A (10-10) slab of calcium rhodium gallium germanide (Ca3RhGa3Ge2) (P-62m) (11.9 Å slab) was studied in HSE06 hybrid DFT, where its vacuum work function equals 2.93 eV.
A (1 0 1) slab of Pt-Pd-Al compound PtPd2Al (I4/mcm) (8.9 Å slab) was studied in DFT (PBEsol), where its vacuum work function equals 5.01 eV.